DFT results

Cd1 Cu2 Ge1 Se2 Te2 [C2] was studied in r2SCAN, where its cell volume (16 atoms) equals 412.5 Å³. Ba2 F2 Se1 [P-3m1] was studied in r2SCAN+rVV10, where its unit cell volume (Z = 1) equals 129.5 Å³ and its volume per atom equals 25.90 Å³. Ag1 Cu1 Pd4 [C2/m] was studied in PET-OMAD-S (machine-learned potential), where its cell volume equals 172.9 Å³, its number of formula units Z equals 2 and its volume per atom equals 14.41 Å³. Within r2SCAN, Bi1 Sb1 Se2 Te2 [Cm] is found to have a unit cell volume (12 atoms) of 412.4 Å³. Within r2SCAN, Al1 Fe3 Si2 [P6/mmm] is found to have a volume of the unit cell (6 atoms) of 80.04 Å³. Within PBE, B1 Ba1 Fe4 [Pnma] is found to have a volume of the conventional unit cell (Z = 4) of 350.2 Å³. Within r2SCAN, potassium ruthenate(VI) (K$_{2}$RuO$_{4}$) [P-3m1] is found to have a unit cell volume (14 atoms) of 257.3 Å³ and a volume per atom of 18.38 Å³. Within r2SCAN+rVV10, Bi1 K2 S3 Se1 Y1 [Pm] is found to have a volume of the conventional unit cell (8 atoms) of 215.4 Å³ and a volume per atom of 26.93 Å³.